Simulation summary

| Compound | Space group | Method | Result |
|---|---|---|---|
| monoclinic Zr$_{3}$Ta$_{2}$C$_{5}$ (zirconium tantalum carbide) | C2/m, monoclinic | MACE-MPA-0 (machine-learned potential) | cell volume V 244.7 Å³; number of atoms in the cell 20 |
| NbSi2C3 | P3m1 | PBEsol | unit cell volume 138.7 Å³; number of atoms in the cell 12 |
| ScGaN2 | P3m1 | LDA | cell volume V 49.84 Å³; number of formula units Z 1 |
| tetragonal MgLaPd$_{2}$Ge (magnesium lanthanum palladium germanide) | I$\bar{4}$m2, tetragonal | rev-vdW-DF2 | conventional cell volume (Z = 2) 208.9 Å³ |
| monoclinic Pd$_{2}$NiSi$_{4}$ (palladium nickel silicide) | C2/m, monoclinic | MACE-MPA-0 (machine-learned potential) | unit-cell volume (Z = 2) 209.2 Å³ |
| Cr4Ga17Ge4 | I4/m | r2SCAN | unit cell volume (Z = 2) 866.0 Å³ |
| schafarzikite-type CoAs$_{2}$O$_{4}$ | - | r2SCAN+U | volume of the unit cell (Z = 4) 397.0 Å³ |
| cubic Ba$_{16}$LaBi$_{8}$In$_{7}$O$_{48}$ | Fm$\bar{3}$m, cubic | r2SCANh | volume of the unit cell (320 atoms) 4880 Å³ |
| Bi2In2Te5 | P-3m1 | r2SCAN+rVV10 | volume of the conventional unit cell (Z = 1) 292.3 Å³ |
| monoclinic Tl$_{3}$Ga$_{3}$Se$_{5}$Te | Cm, monoclinic | PBE+D4 | unit-cell volume 683.4 Å³; number of formula units Z 2 |
| tetragonal intermetallic Pt$_{8}$Zr | I4/mmm, tetragonal | r2SCAN | volume of the unit cell (Z = 2) 283.0 Å³; volume per atom 15.72 Å³ |
| orthorhombic Nb$_{2}$VN$_{5}$ (niobium vanadium nitride) | Cmcm, orthorhombic | r2SCAN | volume of the unit cell 386.2 Å³; number of formula units Z 4 |
| tetragonal CsLi$_{2}$TaS$_{4}$ (cesium lithium tantalum sulfide) | I$\bar{4}$2m, tetragonal | r2SCAN+rVV10 | volume of the conventional unit cell (Z = 2) 413.1 Å³ |
| tetragonal Zn$_{2}$SiO$_{4}$ | I$\bar{4}$2m, tetragonal | r2SCAN | unit cell volume 171.9 Å³; number of atoms in the cell 14 |
| rhombohedral La$_{2}$ScFeO$_{6}$ (lanthanum scandium iron oxide) | R$\bar{3}$, rhombohedral | PBEsol | cell volume (hexagonal axes) 354.4 Å³; number of atoms in the cell 30; volume per atom 11.81 Å³ |
| tetragonal CrMnTe$_{2}$ (chromium manganese telluride) | P4/mmm, tetragonal | PBE | unit-cell volume (Z = 1) 95.07 Å³ |